Simulation summary

Al<sub>2</sub>TaTi<sub>5</sub>C<sub>4</sub> (#164) by AM05 → volume of the conventional unit cell (Z = 1) 150.9 Å³
Cd4SiGeSe8 (Amm2) by DFT-PBEsol → volume of the unit cell 768.7 Å³, number of formula units Z 2
TcW<sub>7</sub>Si<sub>2</sub> (#51) by DFT-r2SCAN → volume of the conventional unit cell (20 atoms) 299.8 Å³
monoclinic arsenic(III) telluride by SevenNet-l3i5+D3(BJ) (machine-learned potential) → unit cell volume 549.5 Å³, number of atoms in the cell 20
aluminium phosphide (AlP) (#194) by GFN1-xTB (tight binding) (remark: doubtful: it relaxed to a cell whose proportions differ from the given one's by over 8%) → cell volume V 117.3 Å³, number of atoms in the cell 4
HfSiF<sub>8</sub> (#113) by r²SCAN+rVV10 → conventional cell volume (20 atoms) 395.2 Å³
Tm2S3 (Ia-3) by r²SCANh → unit cell volume 1943 Å³, number of formula units Z 16, volume per atom 24.29 Å³
Pd3Cu2Ge4 (P63/mmc) by DFT-r2SCAN → unit cell volume 284.2 Å³, number of formula units Z 2
FrLiS (Cmcm) by rMS-RPBEl → conventional cell volume 480.0 Å³, number of atoms in the cell 12
Rb<sub>3</sub>ClBr<sub>2</sub> (#71) by DFT-r2SCAN → cell volume V 476.7 Å³, number of atoms in the cell 12
terbium disulfide (TbS<sub>2</sub>) (#129) by r²SCAN+rVV10 → cell volume V 118.1 Å³, number of formula units Z 2, volume per atom 19.69 Å³
W2B3 (Imm2) by MS0 → unit cell volume (10 atoms) 96.16 Å³
Ga<sub>2</sub>TeSe<sub>2</sub> (#109) by r²SCAN+rVV10 → cell volume (20 atoms) 566.6 Å³
Ag<sub>2</sub>Pd<sub>4</sub>La (#139) by DFT-r2SCAN → volume of the conventional unit cell (14 atoms) 255.3 Å³, volume per atom 18.24 Å³
AuAgCs<sub>10</sub>O<sub>4</sub>Te<sub>2</sub> (#139) by DFT-r2SCAN → cell volume V (Z = 2) 1417 Å³, volume per atom 39.37 Å³
CoFe<sub>3</sub>B<sub>4</sub> (#6) by DFT-PBE → volume of the conventional unit cell 63.44 Å³, number of formula units Z 1